compound & symmetry & functional & remark & result \\
\hline
K2Au2ZrTe4 & C222 & BLYP & - & unit cell volume (Z = 2) 663.9 Å³; volume per atom 36.88 Å³ \\
Ca$_7$CrZr$_4$O$_{16}$ & Cm, #8 & DFT-r2SCAN & - & volume of the unit cell (56 atoms) 734.2 Å³ \\
CSi2 & I-4m2 & DFT-r2SCAN & - & conventional cell volume 156.4 Å³; number of atoms in the cell 12 \\
ordered Mg$_{0.8}$Zn$_{0.2}$O & C2/m, #12 & DFT-HSE06 & - & volume of the unit cell 187.4 Å³; number of atoms in the cell 20 \\
Zr5Al2C6 & P-3m1 & DFT-PBE & - & volume of the unit cell 172.0 Å³; number of atoms in the cell 13 \\
ZrAl & P4/mmm, #123 & DFT (LDA) & - & cell volume V 36.57 Å³; number of formula units Z 1 \\
ordered Zn$_{0.5}$Hg$_{0.5}$S & P4/mmm, #123 & DFT-PBEsol & - & unit cell volume (4 atoms) 73.42 Å³; volume per atom 18.35 Å³ \\
ZrRuPdGa & I-4m2, #119 & DFT-PBEsol & - & cell volume 124.2 Å³; number of atoms in the cell 8; volume per atom 15.52 Å³ \\
WC-type MoN & P-6m2 & MS0 & - & unit-cell volume 20.14 Å³; number of formula units Z 1 \\
BiTaO$_4$ & Pbcn, #60 & DFT-r2SCAN & - & cell volume V (Z = 4) 341.3 Å³; volume per atom 14.22 Å³ \\
Bi$_2$S$_6$O$_{21}$ & P-1, #2 & r²SCAN+rVV10 & - & volume of the unit cell (Z = 2) 755.2 Å³ \\
Ti$_3$Co$_3$Al$_2$ & R32, #155 & DFT-HSE06 & - & conventional cell volume (hexagonal axes, 24 atoms) 319.3 Å³ \\
rock-salt ZnSe & - & optB88-vdW & - & unit-cell volume (8 atoms) 157.9 Å³ \\
Ti$_2$Ni$_3$Sn$_2$ & R3m, #160 & DFT-r2SCAN & - & unit cell volume (hexagonal axes) 322.8 Å³; number of formula units Z 3 \\
SrC$_2$-II & C2/c, #15 & DFT-r2SCAN & - & unit-cell volume 231.2 Å³; number of atoms in the cell 12 \\
VNbC$_2$ & Imma, #74 & DFT-PBEsol & - & unit cell volume 318.5 Å³; number of atoms in the cell 32 \\
Mn$_3$(PO$_4$)$_2$ & Cmce, #64 & r²SCAN+U & - & conventional cell volume 569.4 Å³; number of atoms in the cell 52; volume per atom 10.95 Å³ \\
Ti$_3$WIrCu$_5$ & Amm2, #38 & DFT-PBEsol & - & unit cell volume 268.4 Å³; number of formula units Z 2 \\
La5ScRh2Zn4 & I4mm & PET-MAD-S 1.6 (machine-learned potential) & - & unit cell volume (24 atoms) 567.7 Å³; volume per atom 23.65 Å³ \\
V2RuPt2 & C2/m & DFT-r2SCAN & - & cell volume 141.6 Å³; number of atoms in the cell 10; volume per atom 14.16 Å³ \\
AlB6N7 & Fmm2 & PET-MAD-S 1.6+D3(BJ) (machine-learned potential) & - & cell volume 528.3 Å³; number of atoms in the cell 56; volume per atom 9.435 Å³ \\
Mg$_6$ZnGa & I4/mmm, #139 & SevenNet-0 (machine-learned potential) & - & unit-cell volume (16 atoms) 332.8 Å³ \\
Ca$_3$Pd$_2$Zn$_9$ & Immm, #71 & DFT-r2SCAN & - & volume of the unit cell 502.9 Å³; number of atoms in the cell 28 \\
ordered ScP$_{0.5}$As$_{0.5}$ & P6$_3$/mmc, #194 & TM & - & cell volume 156.8 Å³; number of atoms in the cell 8 \\
CaLa2SnO & P4/mmm & SevenNet-l3i5 (machine-learned potential) & - & unit cell volume 124.9 Å³; number of atoms in the cell 5 \\
NbWCo$_3$ & Cc, #9 & DFT-PBEsol & - & unit cell volume 252.1 Å³; number of atoms in the cell 20 \\
LaHgGaTiO$_6$ & Pc, #7 & r²SCANh & - & unit-cell volume (20 atoms) 230.8 Å³ \\
Ca3NiGe3 & C2/m & DFT-r2SCAN & - & cell volume V 610.7 Å³; number of formula units Z 4; volume per atom 21.81 Å³ \\
RuSe$_2$ & P-3m1, #164 & r²SCAN+D3(BJ)-ATM & - & cell volume V (Z = 1) 58.31 Å³ \\
Rh2PdSi3 & P21/c & DFT-r2SCAN & - & unit cell volume (Z = 4) 338.4 Å³ \\
BaRa2Sc3Si3H3 & R3 & DFT-PBEsol & doubtful: it relaxed to a cell whose proportions differ from the given one's by over 8% & volume of the conventional unit cell (hexagonal axes, 36 atoms) 841.1 Å³ \\
Lu$_3$Sc & P6$_3$/mmc, #194 & DFT-r2SCAN & - & unit cell volume (8 atoms) 225.6 Å³ \\